DFT results

| Crystal | Space group | Case | Functional | Remark | Result |
|---|---|---|---|---|---|
| LiBaAs | P-6m2, no. 187 | C$_{\mathrm{As}}$ center | r²SCAN+rVV10 with HSE06 band edges | - | number of unpaired spins in charge state +3 2; number of unpaired spins in charge state +1 2; number of unpaired spins in charge state 0 1; number of unpaired spins in charge state -1 0.00 |
| PtPdNi6Si4 | Pm | - | BEEF-vdW | - | DOS within ~0.4 eV of E$_F$ 0.352 states/eV per atom |
| Ti$_3$TaCN$_3$ | P4/mmm, no. 123 | - | DFT (PBEsol) | - | C$_{33}$ 687.1 GPa; C$_{44}$ 171.4 GPa; Poisson's ratio (Voigt–Reuss–Hill average) 0.224; longitudinal sound velocity v$_l$ (polycrystalline) 8.569 km s⁻¹; transverse wave speed c$_T$ in a polycrystalline solid 5.110 km s⁻¹; θ$_D$^el 787.9 K |
| KCu$_2$ICl$_2$ | P2$_1$/m, no. 11 | - | r²SCAN+rVV10 | - | absolute value of eQV_zz/h at the copper nucleus 13.2 MHz; highest zero-field quadrupole resonance frequency of the Cu nuclei 6.90 MHz; electric field gradient (EFG) V$_{zz}$ at iodine nuclei 34.2 ×10²¹ V/m²; quadrupole asymmetry parameter for iodine 0.18; absolute value of eQV_zz/h at the iodine nucleus 568 MHz; highest zero-field quadrupole resonance frequency of the I nuclei 169 MHz |
| NaLiCuOF$_2$ | P2$_1$/c, no. 14 | - | r2SCAN meta-GGA | - | volume per atom 10.5 Å3/atom |
| PuOTe | P4/nmm, no. 129 | - | r2SCAN meta-GGA | - | absolute value of the spin moment μ$_S$ at the Pu site (SOC included) 3.78 Bohr magnetons |
| Tl$_3$In(AsO$_4$)$_2$ | C2/m, no. 12 | - | r2SCAN meta-GGA | - | volume per atom 16.3 Å3/atom |
| PdNO$_2$F$_6$ | Cmmm, no. 65 | at 1.5 GPa | r²SCAN+D3(BJ) | doubtful: two programs disagree under rVV10 | a 6.368 Å |
| Na$_8$CeSi$_6$O$_{18}$ | R-3m, no. 166 | - | r2SCAN meta-GGA | - | formation energy per atom -2.74 eV per atom |
| Mg$_2$ZnSe$_2$S | Cmc2$_1$, no. 36 | - | r2SCAN meta-GGA | signs depend on the cell's orientation | ionic contribution to the Pockels coefficient r$_{42}$ 0.15 pm/V; ionic contribution to the Pockels coefficient r$_{23}$ 0.17 pm/V; ionic contribution to the Pockels coefficient r$_{13}$ 0.18 pm/V; ionic contribution to the Pockels coefficient r$_{51}$ 0.19 pm/V; ionic contribution to the Pockels coefficient r$_{33}$ -0.83 pm/V |
| 2H delafossite CuGaO$_2$ | - | at 600 K | r2SCAN meta-GGA | - | κ$_{lat}$ 13 W/m·K; isotopically pure lattice thermal conductivity 13 W/m·K; lattice thermal conductivity κ$_L$ for 100 nm grains 8.0 W/m·K; lattice heat diffusivity 3.7 mm²/s; C$_V$ 3.53 MJ/(m³ K); heat-capacity-weighted anharmonic linewidth (% of frequency) 3.5 |
| KOsBr$_6$ | C2/c, no. 15 | - | HSE06 hybrid DFT | - | calculated bandgap energy 1.60 eV |